DFT results

monolayer antimonene on HfTe2 by r2SCAN+rVV10 with HSE06 band edges (remark: this method failed a lab check: a barrier's change between two contacts, against spectra) -> Schottky barrier height for electrons 1.40 eV, Schottky barrier height for holes 0.0681 eV
Im-3m Ta(100) on I4/mmm OsAl2(001), fit 2 by r2SCAN+rVV10 with HSE06 band edges (remark: this method failed a lab check: a barrier's change between two metals on one substrate) -> Schottky barrier height for electrons 0.582 eV, Schottky barrier height for holes 0.452 eV
film of body-centered tetragonal In(001) on cubic GeTe(100) by r2SCAN+rVV10 with HSE06 band edges (remark: this method failed a lab check: a barrier's change between two metals on one substrate) -> Schottky barrier height for electrons 0.28 eV, Schottky barrier height for holes 0.00 eV
film of MAX-phase Ti$_{2}$AlN(0001) on monoclinic MgV$_{2}$O$_{6}$(10$\bar{1}$) by r2SCAN+rVV10 with HSE06 band edges (remark: this method failed a lab check: a barrier's change between two metals on one substrate) -> Schottky barrier height for electrons 0.48 eV, Schottky barrier height for holes 3.50 eV
Cr$_{3}$Si/Si(111) metal-semiconductor junction, with Ga segregated at the interface by r2SCAN with HSE06 band edges (remark: this method failed its lab check) -> Schottky barrier height for electrons 0.44 eV, Schottky barrier height for holes 0.68 eV
Au(001)/NaF(001) by r2SCAN+rVV10 with HSE06 band edges -> Schottky barrier height for electrons 4.83 eV
Ag(111)/Nb$_{2}$O$_{5}$(100) by r2SCAN+rVV10 with HSE06 band edges -> Schottky barrier height for electrons 0.336 eV
Ni3Si on SiGe(110) by r2SCAN with HSE06 band edges -> Schottky barrier height for electrons 0.67 eV, Schottky barrier height for holes 0.37 eV
film of rutile IrO$_{2}$(110) on orthorhombic Ba$_{5}$Sb$_{4}$(100) by r2SCAN+rVV10 with HSE06 band edges (remark: this method failed a lab check: a barrier's change between two metals on one substrate) -> Schottky barrier height for electrons 0.69 eV, Schottky barrier height for holes 0.02 eV
ML WS$_{2}$ in contact with CoSi$_{2}$(111) by r2SCAN+rVV10 with HSE06 band edges (remark: this method failed a lab check: a barrier's change between two contacts, against spectra) -> Schottky barrier height for electrons 1.29 eV, Schottky barrier height for holes 0.781 eV
CaGe on Ga2AsSb(001) by r2SCAN with HSE06 band edges (remark: this method failed its lab check) -> Schottky barrier height for electrons -0.15 eV, Schottky barrier height for holes 0.56 eV
film of L12 NbIr$_{3}$(110) on orthorhombic V$_{2}$MoO$_{8}$(010) by r2SCAN+rVV10 with HSE06 band edges (remark: this method failed a lab check: a barrier's change between two metals on one substrate) -> Schottky barrier height for electrons -0.0613 eV, Schottky barrier height for holes 2.01 eV
LaPt$_{5}$/diamond(001) metal-semiconductor junction by r2SCAN with HSE06 band edges (remark: this method failed its lab check) -> Schottky barrier height for electrons 4.05 eV, Schottky barrier height for holes 1.24 eV
film of rock-salt ThP(100) on PbFCl-type BaHBr(001) by r2SCAN+rVV10 with HSE06 band edges (remark: this method failed a lab check: a barrier's change between two metals on one substrate) -> Schottky barrier height for electrons 0.62 eV, Schottky barrier height for holes 3.46 eV
Cmcm YGe(001) on I-42d MgGeP2(110) by r2SCAN+rVV10 with HSE06 band edges (remark: this method failed a lab check: a barrier's change between two metals on one substrate) -> Schottky barrier height for electrons 0.83 eV, Schottky barrier height for holes 1.25 eV
NiAs on CdS(0001) by r2SCAN with HSE06 band edges (remark: this method failed a lab check: a barrier's change between two contacts on one III–V crystal; this method failed a lab check: a barrier's change between two nitrides or other such compounds on Si or Ge) -> Schottky barrier height for electrons 0.36 eV, Schottky barrier height for holes 1.81 eV
ML h-BN in contact with Ru(0001) by r2SCAN+rVV10 with HSE06 band edges -> Schottky barrier height for electrons 2.958 eV, Schottky barrier height for holes 2.663 eV
film of cubic TiC(100) on zircon-type ZrSiO$_{4}$(110) by r2SCAN+rVV10 with HSE06 band edges (remark: this method failed a lab check: a barrier's change between two metals on one substrate) -> Schottky barrier height for electrons 2.08 eV, Schottky barrier height for holes 4.41 eV
film of AlB2-type YbSi$_{2}$(11$\bar{2}$0) on rhombohedral RbLuSe$_{2}$(0001) by r2SCAN+rVV10 with HSE06 band edges (remark: this method failed a lab check: a barrier's change between two metals on one substrate) -> Schottky barrier height for electrons 2.64 eV, Schottky barrier height for holes 0.02 eV
TiRe/ZnTe(110) metal-semiconductor junction by r2SCAN with HSE06 band edges (remark: this method failed its lab check) -> Schottky barrier height for electrons 0.95 eV, Schottky barrier height for holes 1.01 eV
film of tetragonal NbP(001) on cubic CaO(100) by r2SCAN+rVV10 with HSE06 band edges (remark: this method failed a lab check: a barrier's change between two metals on one substrate) -> Schottky barrier height for electrons 1.62 eV, Schottky barrier height for holes 3.69 eV
Pt(001) on Nb2O5(111) (B-type pentoxide structure) by r2SCAN+rVV10 with HSE06 band edges -> Schottky barrier height for electrons 1.04 eV
ML SnSe in contact with TiSe$_{2}$ by r2SCAN+rVV10 with HSE06 band edges (remark: this method failed a lab check: a barrier's change between two contacts, against spectra) -> Schottky barrier height for electrons 1.526 eV, Schottky barrier height for holes 0.019 eV
CaSi/AlSb(110) metal-semiconductor junction by r2SCAN with HSE06 band edges (remark: this method failed a lab check: a barrier's change between two contacts on one III–V crystal; this method failed a lab check: a barrier's change between two nitrides or other such compounds on Si or Ge) -> Schottky barrier height for electrons 0.71 eV, Schottky barrier height for holes 0.86 eV